compound; space group; method; result
La2Pd7PtAl6; Pm; PBEsol; "cell volume V 277.2 Å³; number of formula units Z 1"
AlB2-type yttrium diboride; -; PBEsol; "cell volume V 35.38 Å³; number of atoms in the cell 3"
TiTaN2; R-3m; MACE-MPA-0 (machine-learned potential); "cell volume V (hexagonal axes) 121.2 Å³; number of formula units Z 3; volume per atom 10.10 Å³"
molybdenum disulfide; Imm2; PBE; "cell volume V (Z = 6) 346.3 Å³; volume per atom 19.24 Å³"
Ge3Si; R-3m; PBE; "cell volume V (hexagonal axes) 549.3 Å³; number of atoms in the cell 24; volume per atom 22.89 Å³"
Sc4AsTe3Se; Cm; HSE06; cell volume V (Z = 2) 458.9 Å³
Ca2PtAu; Amm2; rev-vdW-DF2; "cell volume V 191.9 Å³; number of atoms in the cell 8"
BaSrAlGa3O8; P3; r²SCAN+D4; "cell volume V 198.5 Å³; number of atoms in the cell 14; volume per atom 14.18 Å³"
Mg3GeN3; R-3; r²SCAN+SOC; "cell volume V (hexagonal axes, 42 atoms) 557.2 Å³; volume per atom 13.27 Å³"
Cu3Al; I4/mmm; LDA; "cell volume V 92.12 Å³; number of formula units Z 2"
Hf2ZrSe4Te2; Cm; HSE06+D3; cell volume V (Z = 2) 496.3 Å³
ZrTi3N4; P4/mmm; PBE; "cell volume V 83.24 Å³; number of atoms in the cell 8; volume per atom 10.41 Å³"
Hg3S2F2; I2_13; r2SCAN; "cell volume V 548.0 Å³; number of formula units Z 4"
In4AlGaAs6; Cm; PBEsol; "cell volume V 629.4 Å³; number of formula units Z 2"
Rb2NaMgF6; Fm-3m; r2SCAN; cell volume V (Z = 4) 604.9 Å³
3R-zirconium dichloride; R3m; PBE+D3; "cell volume V (hexagonal axes) 190.3 Å³; number of atoms in the cell 9; volume per atom 21.15 Å³"